Calculated properties

According to DFT-r2SCAN, copper manganese oxide (Cu$_{2}$Mn$_{3}$O$_{8}$) [C2/m, no. 12] has a bulk modulus K of 161 GPa. At the DFT-PBEsol level, intermetallic LiAg$_{7}$ [Fm-3m, no. 225] shows a bulk modulus K of 102 GPa. Experimentally, RbBr (Fm-3m) at ambient pressure has a bulk modulus of 13 GPa (polycrystal, 298 K). At the DFT-PBEsol level, rock-salt RbBr (external pressure of 4.5 GPa) shows a bulk modulus K of 35 GPa. According to PET-OMAD-S (machine-learned potential), InGa$_{2}$NAs$_{2}$ [P3m1, no. 156] has a bulk modulus K of 73 GPa. At the DFT-r2SCAN level, intermetallic VCo$_{2}$Zn [Fm-3m, no. 225] shows a bulk modulus K of 187 GPa. At the PET-OMAD-S (machine-learned potential) level, LaSc3As4 [Pm-3m] shows a bulk modulus K of 67 GPa. At the DFT-r2SCAN level, potassium platinum fluoride (K$_{2}$PtF$_{6}$) [P-3m1, no. 164] shows a bulk modulus K of 33 GPa. According to MACE-MPA-0 (machine-learned potential), intermetallic Ta$_{3}$Ru$_{2}$Ga [P4/mmm, no. 123] has a bulk modulus K of 201 GPa. According to DFT-PBEsol, CsCl-type HfOs has a bulk modulus K of 239 GPa. At the PET-OMAD-S (machine-learned potential) level, barium cadmium fluoride (Ba$_{3}$CdF$_{8}$) [Pm-3m, no. 221] shows a bulk modulus K of 71 GPa. At the DFT-PBEsol level, CuPt-ordered In$_{0.5}$Al$_{0.5}$P shows a bulk modulus K of 76 GPa. According to DFT-r2SCAN, NaPdPtZn3 [P-6m2] has a bulk modulus K of 91 GPa.